First-principles data

| Formula | Symmetry | Case | measured | Method | Remark | Formation enthalpy [eV per atom] |
|---|---|---|---|---|---|---|
| HfNi2S4 | C2/m | - | - | r²SCAN+rVV10 | - | -1.0 |
| InBr | Cmcm | - | formation enthalpy = -0.908 eV/atom (298 K) | PBE | - | -0.7 |
| ZnBaSi | P63/mmc | - | - | r²SCAN | - | -0.5 |
| CdSc3O | Pm-3m | - | - | r²SCAN | - | -1.5 |
| ZrHfS2Se2 | C2 | C2 ordering, 50% unlike pairs | - | PBE | doubtful: it includes the strain energy of another functional's geometry | -1.1 |
| NaSbSe2 | Fd-3m | - | - | r²SCAN | - | -0.7 |
| BaBiO2Cl | Cmcm | - | - | r²SCAN+rVV10 | - | -2.3 |
| AuO | C2/m | - | - | r²SCAN+rVV10 | - | -0.1 |